DFT results

Compound & Symmetry & Theory & Remark & Result \\
\hline
Cr1 F6 K1 Pd1 & R3, no. 146 & r2SCAN+U & - & volume of the unit cell (hexagonal axes, Z = 6) 800.8 Å³ \\
SiC & Imm2 & SevenNet-0 (machine-learned potential) & - & volume of the unit cell (12 atoms) 126.0 Å³ \\
Mg8SnSiGe2 & I4/mmm & PET-OMat-S (machine-learned potential) & - & cell volume 549.0 Å³; number of formula units Z 2 \\
Ga1 In2 Lu2 N5 & R-3m, no. 166 & hybrid DFT (HSE06) & - & conventional cell volume (hexagonal axes) 367.1 Å³; number of atoms in the cell 30; volume per atom 12.24 Å³ \\
Al1 La2 Ni8 Si1 & Immm, no. 71 & SevenNet-0 (machine-learned potential) & - & unit cell volume 352.6 Å³; number of formula units Z 2 \\
C4 Sc2 Zr3 & C2/m, no. 12 & DFT (r2SCAN) & - & cell volume (18 atoms) 262.4 Å³; volume per atom 14.58 Å³ \\
AgVSe2 & R-3m & PET-OMat-S (machine-learned potential) & not the ground state & unit cell volume (hexagonal axes, 12 atoms) 240.0 Å³; volume per atom 20.00 Å³ \\
As1 Nb4 P3 & C2, no. 5 & PET-OMat-S (machine-learned potential) & - & conventional cell volume 265.6 Å³; number of formula units Z 2 \\
Cd1 Mn4 Se5 & Cmcm, no. 63 & r2SCAN+rVV10 & - & unit cell volume (Z = 4) 811.2 Å³ \\
Ge3 La1 Ni1 & I4mm, no. 107 & DFT (r2SCAN) & - & unit cell volume (Z = 2) 187.9 Å³; volume per atom 18.79 Å³ \\
NbTaSi2 & Immm & DFT (PBEsol) & - & unit cell volume (8 atoms) 123.0 Å³ \\
F10 Hg3 Nb2 O4 S1 & Fdd2, no. 43 & r2SCAN+rVV10 & - & volume of the conventional unit cell 2490 Å³; number of formula units Z 8 \\
CaBe8N6 & R-3 & DFT (r2SCAN) & - & volume of the unit cell (hexagonal axes) 381.6 Å³; number of formula units Z 3 \\
Ag1 Al7 & Fmmm, no. 69 & DFT (r2SCAN) & - & unit cell volume (Z = 4) 518.7 Å³ \\
Na1 Sc1 Te2 & R3m, no. 160 & hybrid DFT (HSE06) & - & unit-cell volume (hexagonal axes) 384.9 Å³; number of formula units Z 3; volume per atom 32.08 Å³ \\
Al2 O6 Sn1 Zn1 & P-1, no. 2 & r2SCAN+rVV10 & - & unit cell volume 217.8 Å³; number of atoms in the cell 20 \\